First-principles data

formula	space group	method	result
C6H6NBr3	P21/m	r2SCAN+D4	conventional cell volume (32 atoms) 444.2 Å³
lanthanum silver tin oxide LaAg$_3$SnO$_5$	P-1, No. 2	r2SCAN+rVV10	conventional cell volume (Z = 2) 313.8 Å³
wolframite-type InVO4	P2/c	r²SCAN	conventional cell volume (12 atoms) 131.8 Å³
hafnium titanium molybdenum nitride HfTi$_2$MoN$_4$	P3m1, No. 156	PBEsol	conventional cell volume 79.51 Å³; number of formula units Z 1
sodium beryllium phosphide NaBeP	P4/nmm, No. 129	r2SCAN+rVV10	conventional cell volume 93.42 Å³; number of formula units Z 2; volume per atom 15.57 Å³
erbium platinum phosphide ErPtP	F-43m, No. 216	rVV10+U	conventional cell volume 253.2 Å³; number of atoms in the cell 12
Se1 Te2 Zn3	P3m1, No. 156	PBEsol	conventional cell volume 313.0 Å³; number of formula units Z 2; volume per atom 26.09 Å³
O2 Pb3 S1	I4/mmm, No. 139	r²SCAN	conventional cell volume (12 atoms) 374.9 Å³
NpPt intermetallic	Cmcm, No. 63	PET-OMat-S (machine-learned potential)	conventional cell volume 180.5 Å³; number of formula units Z 4; volume per atom 22.57 Å³
yttrium scandium aluminum nitride YScAlN$_3$	Pm, No. 6	r²SCAN	conventional cell volume (Z = 2) 139.6 Å³; volume per atom 11.63 Å³
Cu3 Rb1 Se1 Te1	P3m1, No. 156	MACE-MPA-0 (machine-learned potential)	conventional cell volume (6 atoms) 180.5 Å³
ScMo$_2$ intermetallic	P6$_3$/mmc, No. 194	r²SCAN	conventional cell volume 217.1 Å³; number of atoms in the cell 12
Hg1 Pb1 Se1 Te1	P3m1, No. 156	LDA	conventional cell volume 138.8 Å³; number of formula units Z 1
LaAu2ZnIn	P4/nmm	r²SCAN	conventional cell volume 226.7 Å³; number of formula units Z 2
TaWO4	Pmn21	r²SCAN	conventional cell volume 137.4 Å³; number of atoms in the cell 12
Cu2 S1 Te1	I-42d, No. 122	r²SCAN	conventional cell volume 331.7 Å³; number of atoms in the cell 16
scandium nickel silicide Sc$_2$NiSi$_2$	C2/m, No. 12	r²SCAN	conventional cell volume 322.2 Å³; number of atoms in the cell 20
GdAuAl4Ge2	R-3m	HSE06	conventional cell volume (hexagonal axes, Z = 3) 479.1 Å³; volume per atom 19.96 Å³
MnRhNiGa intermetallic	F-43m, No. 216	r²SCAN	conventional cell volume 207.7 Å³; number of atoms in the cell 16; volume per atom 12.98 Å³
Ge1 Pd2 Ru2 Si1	P-6m2, No. 187	LDA	conventional cell volume 80.52 Å³; number of atoms in the cell 6
yttrium rhenium oxide Y$_2$ReO$_5$	P4/n, No. 85	PBEsol	conventional cell volume (32 atoms) 397.9 Å³
LaRhZn intermetallic	Pnma, No. 62	r²SCAN	conventional cell volume (Z = 4) 246.2 Å³
As1 B4 N2 P1	P3m1, No. 156	PBEsol	conventional cell volume (Z = 1) 73.25 Å³
Ru2HfSi	Fm-3m	r²SCAN	conventional cell volume (Z = 4) 232.2 Å³
barium platinum arsenide BaPt$_5$As	P4/mmm, No. 123	r²SCAN	conventional cell volume 129.8 Å³; number of atoms in the cell 7
indium aluminum antimonide In$_2$Al$_3$Sb$_5$	Imm2, No. 44	r²SCAN	conventional cell volume 633.4 Å³; number of formula units Z 2
potassium sodium phosphide KNa$_2$P	Pmmn, No. 59	PBEsol	conventional cell volume 220.4 Å³; number of formula units Z 2
Ca3 S1 Se2	Immm, No. 71	r²SCAN	conventional cell volume (12 atoms) 301.2 Å³
Al4 N1 Sb3	I-42m, No. 121	HSE06	conventional cell volume 363.9 Å³; number of atoms in the cell 16
rock-salt LaS	-	PBEsol	conventional cell volume 195.7 Å³; number of atoms in the cell 8
Cs2 In2 O16 Te6	P-1, No. 2	HSEsol	conventional cell volume (26 atoms) 466.4 Å³
As1 P1 Ta2	Imm2, No. 44	SevenNet-0 (machine-learned potential)	conventional cell volume (8 atoms) 135.1 Å³; volume per atom 16.89 Å³